Calculated properties

Calculations on SrSn<sub>2</sub>As<sub>2</sub> (space group C2/m) with optB88-vdW yield a conventional cell volume of 298.3 Å³, a number of atoms in the cell of 10 and a volume per atom of 29.83 Å³.
Calculations on CoCuSi2 (space group Pmn21) with MACE-MPA-0 (machine-learned potential) yield a unit cell volume (Z = 2) of 99.64 Å³.
With SCAN+rVV10, we obtain for AgMg<sub>2</sub>InO<sub>4</sub> (space group I-42m) a cell volume V of 217.9 Å³ and a number of atoms in the cell of 16.
With r2SCAN+rVV10, we obtain for Ba<sub>3</sub>Sr<sub>3</sub>As<sub>2</sub>P<sub>4</sub> (space group P-62m) a unit cell volume (12 atoms) of 377.0 Å³ and a volume per atom of 31.42 Å³.
Calculations on Ir4Sb4Te3S (space group R3) with MACE-MPA-0+D3(BJ) (machine-learned potential) yield a unit-cell volume (hexagonal axes) of 760.9 Å³ and a number of formula units Z of 3.
Calculations on Cd3PbSn2Se4Te2 (space group C2) with PET-OMat-S (machine-learned potential) yield a volume of the conventional unit cell (24 atoms) of 669.3 Å³.
With r2SCAN+rVV10, we obtain for AgSn<sub>2</sub>GeTe<sub>4</sub> (space group P2/m) a unit-cell volume (Z = 1) of 223.6 Å³.
Calculations on Al<sub>7</sub>P<sub>2</sub>As<sub>5</sub> (space group R3m) with PBEsol yield a volume of the unit cell (hexagonal axes, Z = 3) of 929.6 Å³ and a volume per atom of 22.13 Å³.
With PET-OMat-S+D3(BJ) (machine-learned potential), we obtain for Ti<sub>2</sub>Hf<sub>5</sub>C<sub>7</sub> (space group R3m) a unit cell volume (hexagonal axes) of 617.5 Å³, a number of formula units Z of 3 and a volume per atom of 14.70 Å³.
With r2SCAN+rVV10, we obtain for SnPb3F4Br4 (space group Cm) (remark: doubtful: the cells may differ in a second way, such as a distortion that only some of them made, so their differences needn't come from the stated change) a unit-cell volume of 632.9 Å³ and a number of atoms in the cell of 24.
Calculations on RbMgAsBr<sub>5</sub>Cl (space group P1) with PET-OMat-S (machine-learned potential) yield a cell volume V (9 atoms) of 319.7 Å³.
With MACE-MPA-0 (machine-learned potential), we obtain for MgCo<sub>4</sub>O<sub>8</sub> (space group R3m) a cell volume (hexagonal axes) of 408.9 Å³ and a number of formula units Z of 3.
Calculations on In<sub>12</sub>V(PF<sub>6</sub>)<sub>11</sub>F<sub>6</sub> (space group P-3m1) with r2SCAN yield a unit cell volume (Z = 1) of 1437 Å³.
With r2SCAN, we obtain for LuAuGe (space group P6<sub>3</sub>mc) a unit-cell volume (6 atoms) of 119.6 Å³.
Calculations on HfCo2B2 (space group I4/mmm) with r2SCAN yield a volume of the unit cell (10 atoms) of 100.0 Å³.
Calculations on LiTl2TbCl6 (space group P21/c) with r2SCAN+rVV10 yield a unit cell volume (20 atoms) of 525.0 Å³.